Calculations on Fe$_{4}$MnSiB$_{2}$ (I4/mcm) (evaluated at temperature T = 300 K) with DFT (r2SCAN) (remark: metallic, and in good metals electrons carry most of the heat; the lattice part leaves out scattering by electrons, so may be too high) yield a lattice thermal conductivity (a) of 16 W/(m K), a lattice thermal conductivity (b) of 16 W/(m K) and a lattice thermal conductivity (c) of 16 W/(m K).
Calculations on the (110) surface of TaCu2Al (P4mm) (9.9 Å film) with r2SCAN+SOC yield a work function of 4.39 eV.
With DFT (r2SCAN), we obtain for the InAu$_{5}$Y$_{4}$(110) surface (P4/mmm) (7.5 Å thick layer) a work function of 3.43 eV.
Calculations on SnGe4Se4Te (R3m) with SevenNet-l3i5 (machine-learned potential) yield a bulk modulus of 36 GPa.
With DFT (r2SCAN), we obtain for Ca2Co5B4 (Fmmm) a bulk modulus of 169 GPa.
With HSE06+SOC, we obtain for p-type conduction in TiLa$_{2}$BaN$_{4}$ (Cmcm) a Seebeck coefficient at 900 K (doping 1e+18 per cm³) of 800 μV/K, a Seebeck coefficient at 900 K (doping 1e+19 per cm³) of 601 μV/K, a Seebeck coefficient at 900 K (doping 1e+20 per cm³) of 403 μV/K and a Seebeck coefficient at 900 K (doping 1e+21 per cm³) of 207 μV/K.
Calculations on RbTlSe5 (Cm) with r2SCAN+rVV10 shifted to the HSE06 gap yield a refractive index at long wavelengths of 3.28, an electronic permittivity of 10.8, a refractive index at 589 nm of 4.16, a birefringence at long wavelengths of 0.473, a birefringence at 589 nm of 1.626 and an onset of direct absorption at 1 per μm of 1.46 eV.
Calculations on the Ni$_{3}$Rh(100) surface (I4/mmm) (7.1 Å thick layer) with hybrid DFT (HSE06) (remark: doubtful: the cells may be in different spin or electronic states, so their differences needn't come from the stated change) yield a magnetic moment of 0.99 μB per atom.
With DFT (r2SCAN), we obtain for a titanium–beryllium defect pair (Ti$_\text{Ga}$–Be$_\text{Ga}$) in monoclinic gallium sesquioxide a binding energy (positive if they attract) (Be_Ga(0) + Ti_Ga(+1) → Be_Ga–Ti_Ga(+1)) of 0.15 eV, a binding energy (positive if they attract) (Be_Ga(-1) + Ti_Ga(+1) → Be_Ga–Ti_Ga(0)) of 0.63 eV and a binding energy (positive if they attract) (Be_Ga(-1) + Ti_Ga(0) → Be_Ga–Ti_Ga(-1)) of 0.09 eV.
When S (orthorhombic, Fddd) is measured, the cohesive energy is 2.85 eV per atom. When S (phase not stated) is measured, the density is 2.1 g/cm³ (293 K, higher of two allotrope values). Calculations on S (Fddd) with r2SCAN+rVV10 yield an energy above hull of 86 meV/atom, a cohesive energy of 2.99 eV/atom and a density of 1.64 g/cm³.
With DFT (r2SCAN), we obtain for InAl2GaAsBi3 (Pm) a lowest optical phonon at the zone centre (negative if imaginary) of 21.00 cm⁻¹.
Calculations on body-centered cubic W(110) deposited on hexagonal YSi$_{2}$(10$\bar{1}$1) with r2SCAN+rVV10 yield a work of separation of 3.83 J/m², a shortest distance across of 2.46 Å and a contact potential of 0.81 eV.
Calculations on electrons in BaZn2(BO3)2 (P212121) with HSE06+SOC yield a Seebeck coefficient at 600 K (doping 1e+18 per cm³) of -487 μV/K, a Seebeck coefficient at 600 K (doping 1e+19 per cm³) of -292 μV/K and a Seebeck coefficient at 600 K (doping 1e+20 per cm³) of -120 μV/K.
With r2SCAN+SOC, we obtain for NiPdPtAl (Pmmm) a spin magnetisation of 0.17 T.
Calculations on the Ga$_{2}$ZnLi$_{4}$(11$\bar{2}$0) surface (R$\bar{3}$m) with DFT (r2SCAN) yield a surface energy of 0.77 J/m².
With DFT (r2SCAN), we obtain for BiGdO$_{4}$ (C2/c) (evaluated at temperature T = 600 K) a frequency below which heat is carried in 100 nm grains (50%) of 68 cm-1 and a frequency below which heat is carried in 100 nm grains (90%) of 341 cm-1.
Calculations on LaSrO$_{2}$Br (Cmcm) with DFT (r2SCAN) yield a volume of 22.9 Å³ per atom.
With r2SCAN+SOC, we obtain for Cd$_{2}$HgSe$_{2}$S (Cmc2$_{1}$) (remark: The undoped crystal's own electrons and holes change the coefficient by 10 μV/K or more up to 10¹⁸ per cm³ at 600 K and up to 10¹⁹ at 900 K, and the second set's often at heavier doping and lower temperature too. Those values, of which some even have their sign reversed, hang on the gap, and on giving electrons and holes the same relaxation time. r2SCAN usually makes a gap too narrow. HSE06 gives these bands a gap of 1.11 eV) a undoped carriers of each sign (600 K) of 2.6e+16 per cm³ and a undoped carriers of each sign (900 K) of 4.2e+17 per cm³.
Calculations on CdCu$_{2}$SiS$_{4}$ (I$\bar{4}$2m) with DFT (r2SCAN) yield a distance to the next valence band of 0.00 eV.
With hybrid DFT (HSE06), we obtain for Sc on Hf's site next to Sc on Hf's site in HfZrO4 (Pc) (an ordered alloy) a transition level above valence band (0/-2) of 1.34 eV and a transition level below conduction band (0/-2) of 4.25 eV.
Calculations on K$_{2}$CeN$_{6}$O$_{18}$ (P2$_{1}$/c) with DFT (r2SCAN) yield an elastic constant (C46) of -0.4 GPa.
Calculations on TlRb$_{3}$Te$_{4}$ (Immm) with r2SCAN+rVV10 yield an electron density of states mass of 1.4 m_e, an effective density of conduction states at 300 K of 4.3e+19 per cm³, a distance to the next conduction band of 1.30 eV, a hole mass of 1.7 m_e, a hole density of states mass of 3.1 m_e and an effective density of valence states at 300 K of 1.4e+20 per cm³.
Calculations on the Ru 3d core level of YbRu2Ge2 (I4/mmm) (reference: ruthenium, in space group 194) with DFT (r2SCAN) yield a binding energy from the Fermi level of 279.02 eV, a binding energy shift of -0.98 eV, an initial state part of the shift of -1.15 eV and a screening part of the shift of 0.17 eV.
Calculations on the CoNbB$_{2}$(100) surface (Pnma) (half a plane of Co termination above Nb, B, B, B, B, Nb, 2 Co and Nb) with DFT (r2SCAN) yield an outer atoms move out from slab middle (Co) of -0.02 Å.
With r2SCAN+U+rVV10, we obtain for Ni$_{3}$(PO$_{4}$)$_{2}$·8H$_{2}$O (C2/m) an electron density of states mass of 24 m_e, an effective density of conduction states at 300 K of 3e+21 per cm³, a distance to the next conduction band of its spin of 0.12 eV, a hole mass of 12 m_e, a hole mass within layers of 8.6 m_e and a hole density of states mass of 11 m_e.
With DFT (r2SCAN), we obtain for Au$_{4}$Fe (I4/mmm) an absorption of a small sphere in water (400 to 700 nm) of 22 μm²/μm³ and an absorption of a small sphere in water (700 to 1350 nm) of 3.5 μm²/μm³.
Calculations on YSc$_{2}$N$_{3}$ (Immm) with DFT (r2SCAN) yield a bulk modulus of 194 GPa.
With hybrid DFT (HSE06), we obtain for CoAuS$_{2}$ (P6$_{3}$/mmc) a calculated smallest direct gap of 2.316 eV.
Calculations on AlAgBa$_{2}$ (P2$_{1}$/m) with DFT (r2SCAN) yield a colour CIELAB (L*) of 76, a colour CIELAB (a*) of 0.00, a colour CIELAB (b*) of 8 and a colour CIELAB (C*) of 8.
Calculations on GaCuBeSe$_{3}$ (Cc) ((001) in-plane biaxial strain of -0.5%) with DFT (r2SCAN) yield an energy relative to the unstrained cell of 0.530 meV/atom and a mean in-plane stress, positive in tension of -0.802 GPa.
Calculations on CrSnO2 (R-3m) with r2SCAN+U yield a sizes of spin moments (with spin-orbit coupling, Cr) of 2.51 μB and a net spin moment (with spin-orbit coupling) of 2.98 μB per formula unit.
With HISS, we obtain for Ta$_{2}$Hf (P$\bar{6}$2m) a density of states within about 0.2 eV of the Fermi level of 1.069 states/eV per atom.